Task: estimate the r²SCAN+U result for Ag7NiF12 (R-3, no. 148).
Answer: average on-site harmonic force constant for silver 120 N/m, average on-site harmonic force constant for nickel 237 N/m and average on-site harmonic force constant for fluorine 69 N/m

Q: What does r2SCAN give for alpha-TiAu?
A: The average on-site harmonic force constant for titanium is 154 N/m and the average on-site harmonic force constant for gold is 122 N/m.